Computed values

| formula | space group | system | theory | result |
|---|---|---|---|---|
| Hf4Mn2In5 | P2/m | - | r2SCAN | volume 21 A^3/atom |
| C12H22Er2O23 | P1 | - | r2SCAN+rVV10 | Er 5d electron count per atom (filled states) 1.2; occupied Er 5d band center relative to the valence band maximum -3.69 eV; H 1s electron count per atom (filled states) 0.5; occupied H 1s band center relative to the valence band maximum -6.06 eV; C 2p electron count per atom (filled states) 2.2; occupied C 2p band center relative to the valence band maximum -5.44 eV |
| monoclinic PtNiSe4 | C2/m, monoclinic | - | r2SCAN+D3(BJ) | min. optical phonon freq. at Γ (imag. as negative) 94.44 cm-1 |
| cubic Sc6Al2CO | Fm-3m, cubic | Si_Al, 1 of 8 replaced | HSE06 | substitution energy -0.1 eV |
| orthorhombic CsKAu2F8 | Imm2, orthorhombic | - | r2SCAN | computed lowest direct band-gap energy E_dir 3.033 eV |
| Al6Ge5 | R-3c | Sb on Ge's site, site 12c at 0 0 0.14 | HSE06 | ε(+/0) − E_v 0.83 eV; E_c − ε(+/0) 0.00 eV |
| monoclinic AuInP2 | C2/m, monoclinic | - | r2SCAN | absorption cross section per particle volume (C_abs/V) for a small sphere immersed in water, 400 to 700 nm 18 μm²/μm³; absorption cross section per particle volume (C_abs/V) for a small sphere immersed in water, 700 to 1350 nm 6.0 μm²/μm³ |
| cubic ZrFe4Zn | F-43m, cubic | - | r2SCAN | electric field gradient V_zz at Zr 0.00 ×10²¹ V/m²; electric field gradient V_zz at Fe -7.91 ×10²¹ V/m²; η of the EFG at Fe 0.00; electric field gradient V_zz at Zn 0.00 ×10²¹ V/m² |
| orthorhombic AmZrO3 | Pnma, orthorhombic | - | r2SCAN | m_e*[100] 0.68 m_e; electron effective mass along c 0.84 m_e; electron effective mass along b 1.2 m_e |
| monoclinic Zn3Te2Se | Cc, monoclinic | Li_Zn, 4a (0, 0.08, 0), allowed μ_i giving the lowest defect ΔH_f | r2SCAN+rVV10 with HSE06 band edges | formation energy ΔE_f with the Fermi level at the center of the bandgap -0.11 eV |
| pyrochlore Eu2Tc2O7 | - | - | r2SCAN | electric field gradient V_zz at Tc 5.36 ×10²¹ V/m²; η of the EFG at Tc 0.41; magnitude of the Tc quadrupole coupling constant 16.7 MHz; frequency of the uppermost Tc NQR line 2.75 MHz |
| monoclinic FeCr2S4(20-1) surface | C2/m, monoclinic | terminated by S over Cr | r2SCAN | work function Φ 5.0 eV |
| triclinic BaCr2(P2O7)2 | P-1, triclinic | temp. 600 K | r2SCAN+U | lattice thermal conductivity along the a axis within a single 100 nm grain 2.2 W/(m K); intragranular κ_lat along the b axis (grain size 100 nm) 2.1 W/(m K); c-axis κ_ph within one 100 nm crystallite 2.0 W/(m K) |
| Y4PtAg3 | P4/mmm | - | r2SCAN | ⟨q_Bader⟩(Y) 1.64 e; ⟨q_Bader⟩(Pt) -2.01 e; ⟨q_Bader⟩(Ag) -1.51 e |
| orthorhombic ZrTi2O | Cmmm, orthorhombic | - | r2SCAN | CIELAB lightness 80; redness (a*) 0.00; CIELAB b* 2; C* 3 |
| Ti2CuN | Cmcm | - | r2SCAN | density of states at the Fermi energy 0.45 per eV per atom |